DFT results

- BaS(100) on a BaTiF₆(10-10) substrate: r2SCAN+rVV10 with HSE06 band edges ΔE_v (BaS relative to BaTiF₆) 5.32 eV, ΔE_c (BaS relative to BaTiF₆) 1.75 eV
- La₂Sn₂O₇(100) on a hexagonal GaN(11-20) substrate: r2SCAN+rVV10 with HSE06 band edges ΔE_v (La₂Sn₂O₇ relative to GaN) -0.998 eV, ΔE_c (La₂Sn₂O₇ relative to GaN) 0.243 eV
- MgMoN₂(10-10) on a CuInSe₂(103) substrate: r2SCAN+rVV10 with HSE06 band edges ΔE_v (MgMoN₂ relative to CuInSe₂) 0.886 eV, ΔE_c (MgMoN₂ relative to CuInSe₂) 1.42 eV
- ZnGeN₂(010) on an InGaP₂(112) [zincblende (110)] substrate: r2SCAN+rVV10 with HSE06 band edges ΔE_v (ZnGeN₂ relative to InGaP₂) -1.31 eV, ΔE_c (ZnGeN₂ relative to InGaP₂) 0.17 eV
- trigonal Si₃N₄(10-10) on an AlInP₂(112) [zincblende (110)] substrate: r2SCAN+rVV10 with HSE06 band edges ΔE_v (Si₃N₄ relative to AlInP₂) -1.95 eV, ΔE_c (Si₃N₄ relative to AlInP₂) 2.00 eV
- CuScS₂(11-20) on a MgB₇(011) substrate: r2SCAN+rVV10 with HSE06 band edges ΔE_v (CuScS₂ relative to MgB₇) -0.16 eV, ΔE_c (CuScS₂ relative to MgB₇) -0.46 eV
- Pnma LaCrO3(100) on P31c Si3N4(10-10): r2SCAN+rVV10 with HSE06 band edges ΔE_v (LaCrO₃ relative to Si₃N₄) -1.27 eV, ΔE_c (LaCrO₃ relative to Si₃N₄) -3.01 eV
- ZnO(10-10) on a rhombohedral Ga₂O₃(01-12) substrate, fit 2: r2SCAN+rVV10 with HSE06 band edges ΔE_v (ZnO relative to Ga₂O₃) 1.26 eV, ΔE_c (ZnO relative to Ga₂O₃) -0.851 eV
- InGaP₂(100) [zincblende (110)] on a c-BN(110) substrate: r2SCAN+rVV10 with HSE06 band edges ΔE_v (InGaP₂ relative to BN) 1.87 eV, ΔE_c (InGaP₂ relative to BN) -2.14 eV
- AlInP₂(100) [zincblende (110)] on a GaAs(110) substrate: r2SCAN+rVV10 with HSE06 band edges (remark: not checked against measurements) ΔE_v (AlInP₂ relative to GaAs) -0.71 eV, ΔE_c (AlInP₂ relative to GaAs) 0.17 eV; vs experimental value: the interface of GaAs with In0.5Al0.5P: valence band offset 0.62 eV (GaAs's edge is the higher), conduction band offset 0.31 eV (In0.5Al0.5P's edge is the higher)
- hexagonal MoS₂(0001) on a K₃OI(100) substrate: r2SCAN+rVV10 with HSE06 band edges ΔE_v (MoS₂ relative to K₃OI) -0.427 eV, ΔE_c (MoS₂ relative to K₃OI) -1.34 eV
- ZnGeAs₂(110) on a GaP(110) substrate: r2SCAN+rVV10 with HSE06 band edges (remark: not checked against measurements) ΔE_v (ZnGeAs₂ relative to GaP) 0.61 eV, ΔE_c (ZnGeAs₂ relative to GaP) -0.58 eV
- Bi₂Se₃O₁₀(11-1) on a LiTaO₃(11-20) substrate: r2SCAN+rVV10 with HSE06 band edges ΔE_v (Bi₂Se₃O₁₀ relative to LiTaO₃) 0.379 eV
- hexagonal BN(0001) on a CuAlS₂(110) substrate, fit 2: r2SCAN+rVV10 with HSE06 band edges ΔE_v (BN relative to CuAlS₂) -0.112 eV, ΔE_c (BN relative to CuAlS₂) 2.27 eV
- LaCuOSe(100) on a BaHCl(101) substrate: r2SCAN+rVV10 with HSE06 band edges ΔE_v (LaCuOSe relative to BaHCl) 2.22 eV, ΔE_c (LaCuOSe relative to BaHCl) 0.41 eV
- TiNiSn(110) on a GeS(001) substrate: r2SCAN+rVV10 with HSE06 band edges ΔE_v (TiNiSn relative to GeS) 0.07 eV, ΔE_c (TiNiSn relative to GeS) -1.02 eV